Within r2SCAN meta-GGA, ReMnB4 [Pmma, #51] is found to have a cell volume V (12 atoms) of 101.5 Å³ and a volume per atom of 8.460 Å³.
CdAg5 [P4/mmm, #123] was studied in DFT-LDA, where its volume of the conventional unit cell equals 99.39 Å³ and its number of formula units Z equals 1.
Within rigid-ion Morse (force field), thortveitite-type Sc2Ge2O7 [C2/m, #12] is found to have a unit-cell volume (Z = 2) of 276.9 Å³.
V3Te2Se4 [Cm, #8] was studied in r2SCAN+D3(BJ), where its unit cell volume equals 382.7 Å³ and its number of atoms in the cell equals 18.
NbW4 [R-3m, #166] was studied in MACE-MPA-0 (machine-learned potential), where its unit cell volume (hexagonal axes, 15 atoms) equals 246.4 Å³.
LuPo [P63/mmc] was studied in PET-MAD-S 1.6 (machine-learned potential), where its unit-cell volume (4 atoms) equals 118.8 Å³.
ZrNiGe half-Heusler was studied in MACE-MPA-0 (machine-learned potential), where its unit cell volume equals 204.9 Å³ and its number of atoms in the cell equals 12.
Cu2Au2In3Sn [Pmm2, #25] was studied in MACE-MPA-0 (machine-learned potential), where its unit cell volume (Z = 1) equals 162.2 Å³.
Lu2NiIr [Fm-3m, #225] was studied in r2SCAN meta-GGA, where its cell volume (16 atoms) equals 290.2 Å³ and its volume per atom equals 18.14 Å³.
Within DFT-LDA, SnFBr [C2/m, #12] is found to have a unit cell volume (12 atoms) of 245.2 Å³ and a volume per atom of 20.43 Å³.
Within MACE-MPA-0 (machine-learned potential), InB4NP4 [R3m] is found to have a volume of the unit cell (hexagonal axes, 30 atoms) of 394.6 Å³.
rock-salt AgCl [Fm-3m] was studied in GGA-PBEsol, where its cell volume (Z = 4) equals 161.9 Å³ and its volume per atom equals 20.24 Å³.